With PBEsol, we obtain for Al7NP3As3 [R3m] a unit cell volume (hexagonal axes) of 838.2 Å³, a number of atoms in the cell of 42 and a volume per atom of 19.96 Å³.
Calculations on Ga3AlSe4 [P3m1] with PBE+D3(BJ) yield a volume of the conventional unit cell (8 atoms) of 198.2 Å³ and a volume per atom of 24.77 Å³.
With PBE, we obtain for AgLiTe [P6_3mc] a volume of the conventional unit cell of 156.4 Å³ and a number of atoms in the cell of 6.
Calculations on ZrWSi [Fmmm] with PBEsol yield a unit cell volume (Z = 8) of 385.2 Å³.